{"compound": "CrPtGdO6", "space_group": "P-31c", "method": "r²SCAN", "energy above the convex hull [meV per atom]": 135, "E_coh per atom [eV/atom]": 5.32, "electronic DOS g(E_F) [per eV per atom]": 0.34, "unrenormalised electronic heat capacity coefficient [mJ/(mol K²)]": 7.11, "crystallographic density D_x [g/cm³]": 7.59, "formation enthalpy with spin-orbit coupling [eV/atom]": -1.973}
{"compound": "VGaO4", "space_group": "C2/m", "method": "r2SCAN, quasi-harmonic to first order, at constant pressure, with the electrons' part, if any", "heat capacity at constant pressure at 300 K (r2SCAN) [J/(mol K)]": 109.8}
{"compound": "Ru7U4As6", "space_group": "Im-3m", "method": "r²SCAN", "energy above the convex hull [meV per atom]": 0.0, "E_coh per atom [eV/atom]": 5.61, "electronic DOS g(E_F) [per eV per atom]": 0.45, "unrenormalised electronic heat capacity coefficient [mJ/(mol K²)]": 18.0, "crystallographic density D_x [g/cm³]": 12.04, "formation enthalpy with spin-orbit coupling [eV/atom]": -0.734}
{"compound": "Eu2Sr2As2O", "space_group": "I4/mmm", "method": "r2SCAN+rVV10", "energy above the convex hull [meV per atom]": 0.0, "E_coh per atom [eV/atom]": 4.44, "electronic DOS g(E_F) [per eV per atom]": 0.08, "unrenormalised electronic heat capacity coefficient [mJ/(mol K²)]": 1.26, "crystallographic density D_x [g/cm³]": 5.87}
{"compound": "Sc7Au8MnS16", "space_group": "C2/m", "method": "r2SCAN, harmonic, at constant volume", "harmonic phonon specific heat C_ph at 298 K using the r2SCAN functional [J/(mol K)]": 723}
{"compound": "GaCrGeO6", "space_group": "P42nm", "method": "r2SCAN+U", "heat capacity at 50 K and constant volume [J/(mol K)]": 11.7, "heat capacity at 100 K and constant volume [J/(mol K)]": 48.6, "heat capacity at 200 K and constant volume [J/(mol K)]": 118.8, "heat capacity at 298 K and constant volume [J/(mol K)]": 160.2, "heat capacity at 600 K and constant volume [J/(mol K)]": 204.3, "heat capacity at 1000 K and constant volume [J/(mol K)]": 216.9}
{"compound": "AuNiGe2", "space_group": "P-3m1", "method": "r²SCAN", "energy above the convex hull [meV per atom]": 42, "E_coh per atom [eV/atom]": 4.05, "electronic DOS g(E_F) [per eV per atom]": 0.41, "unrenormalised electronic heat capacity coefficient [mJ/(mol K²)]": 3.88, "crystallographic density D_x [g/cm³]": 10.28, "formation enthalpy with spin-orbit coupling [eV/atom]": -0.099}
{"compound": "brannerite-type V2MgO6", "method": "r2SCAN+rVV10", "vibrational entropy at 50 K [J/(mol K)]": 9.0, "vibrational entropy at 100 K [J/(mol K)]": 36.0, "vibrational entropy at 200 K [J/(mol K)]": 100.8, "vibrational entropy at 298 K [J/(mol K)]": 157.5, "vibrational entropy at 600 K [J/(mol K)]": 285.3, "vibrational entropy at 1000 K [J/(mol K)]": 392.4, "lab value": "standard entropy 160.67 J/(mol K) (298 K)"}
{"compound": "amorphous Ta63Hf37 oxide", "method": "r2SCAN+rVV10", "remark": "a learned potential made the glass", "vibrational contribution to the entropy at 300 K [k_B per atom]": 2.47, "energy of zero-point motion [meV per atom]": 70.5}
{"compound": "In2Hf6N", "space_group": "P-3m1", "method": "r²SCAN", "energy above the convex hull [meV per atom]": 37, "E_coh per atom [eV/atom]": 5.89, "electronic DOS g(E_F) [per eV per atom]": 0.62, "unrenormalised electronic heat capacity coefficient [mJ/(mol K²)]": 13.23, "crystallographic density D_x [g/cm³]": 12.43, "formation enthalpy with spin-orbit coupling [eV/atom]": -0.581}
{"compound": "Zn9PdRu2", "space_group": "P4/mmm", "method": "r²SCAN", "energy above the convex hull [meV per atom]": 25, "E_coh per atom [eV/atom]": 2.71, "electronic DOS g(E_F) [per eV per atom]": 0.50, "unrenormalised electronic heat capacity coefficient [mJ/(mol K²)]": 14.3, "crystallographic density D_x [g/cm³]": 9.16}
{"compound": "(100) AlAg2Co3 surface", "space_group": "C2/m", "system": "12.2 Å film", "method": "PBEsol+DMFT", "Sommerfeld coefficient [mJ/(mol K²)]": 126.06}